Calculated properties

| compound | symmetry | case | method | remark | result |
|---|---|---|---|---|---|
| cadmium monoantimonide | Pbca | (010) facet, 8.4 Å thick layer | PBE | - | surface electron affinity 3.8 eV |
| ZrNi2Cu | Pmmn | - | r2SCAN | - | density 8.49 g/cm³; cohesive energy 5.04 eV/atom; states at Fermi level 0.48 per eV per atom |
| MgAl | Fd$\bar{3}$m | at the lattice parameters of LiAl | PET-OMat-S (machine-learned potential) | without LO-TO splitting | top optical phonon 346 cm⁻¹ |
| HfZrGe$_{4}$Si$_{2}$O$_{16}$ | C2/m | -2.25% (001) biaxial strain | PBEsol | - | lattice constant a 8.695 Å; lattice constant b 5.718 Å; lattice constant c 10.19 Å; density 6.303 g/cm³; mean distance to the nearest neighbour 1.862 Å; shortest distance from Ge to its first shell of neighbours 1.869 Å |
| RbAuPo | P63/mmc | - | r2SCAN | - | density 7.49 g/cm³; energy above competing phases 10 meV/atom; cohesive energy 2.76 eV/atom; states at Fermi level 0.05 per eV per atom |
| RaHfF$_{6}$ | P3m1 | - | PBE0 | - | theoretical band gap 9.9 eV |
| rock-salt calcium monosulfide | - | - | PBEsol | - | shear modulus (Hill average) 42.14 GPa; Young's modulus (Hill average) 103.0 GPa; elastic constant C11 139.2 GPa; elastic constant C12 23.13 GPa; elastic constant C44 33.95 GPa |
| KBiRu$_{2}$O$_{6}$ | Imm2 | -4.5% axial strain in the [001] direction | HSE06 | - | net moment 0.4 μB per atom |
| TaTiC2 | R3m | - | PET-OMat-S (machine-learned potential) | - | volume 14 Å³ per atom |
| half-Heusler VCoSn | - | - | PBEsol | - | energy of formation -0.2 eV per atom |
| rhombohedral potassium metaniobate | R3m | - | PBE | - | theoretical smallest direct gap 3.391 eV |
| Pt6Cu2B | Fm-3m | - | r2SCAN | - | theoretical band gap 0.0 eV |
| Rb$_{4}$Au$_{3}$Br | Im$\bar{3}$m | start: r²SCAN | G0W0 from r2SCAN | - | least direct gap by G0W0 from r2SCAN 2.76 eV; excess of the least direct gap over the band gap by G0W0 from r2SCAN 0.00 eV |
| Pb$_{2}$LaF$_{7}$ | I4/mmm | - | r2SCAN+rVV10 | - | theoretical band gap 4.6 eV |
| NaSnI$_{3}$ | R3c | - | an independent-particle absorption spectrum (r2SCAN+rVV10, shifted to HSE06's gap) | - | limiting solar efficiency of a film 100 nm thick 15.2 %; birefringence at 589 nm 0.018; refractive index at 589 nm 2.82; theoretical height of the onset of absorption above the band gap 0.07 eV |
| Sr$_{4}$Ga(CN$_{2}$)N$_{3}$ | P2$_{1}$/c | - | r2SCAN | - | energy of formation -0.9 eV per atom |